Calculated properties

DFT-r2SCAN gives a SmEr3S6(3 0 -1) slab [P21/m] (terminated by S over 2 S, S and 2 S) an outer atoms move out from slab middle (S) of -0.14 Å.
DFT-PBEsol gives Cr_Mn (next to 4 Al and 8 Mn) in Mn2FeAl [P4mm] (sublattice concentration 1/16) (remark: doubtful) a density of states within about 0.4 eV of the Fermi level of 0.960 states/eV per atom, a spin polarisation near the Fermi level of 1.80 %, a net spin moment of the cell of 11.74 μB and a largest spin moment on one atom of 1.663 μB.